DFT results

Task: estimate the r2SCAN+DMFT at 600 K with a fixed double counting result for tetragonal Fe4Li4GeAs3 [P4mm, no. 99] (double counting: fixed, bands: r2scan, kelvin: 600).
Answer: magnetic-ion character at the poorer band edge in DMFT, set to 0 if gapless or if a wide band determines the gap 0.00 %